First-principles data

Q: What does DFT (r2SCAN) give for tetragonal CaLaF$_{5}$ in I$\bar{4}$m2?
A: The magnetic moment is 0.00 μB per formula unit.

Q: What does r2SCAN+rVV10 give for tetragonal FrAgAt$_{2}$ in I4/mcm?
A: The magnetic moment is 0.00 μB per formula unit.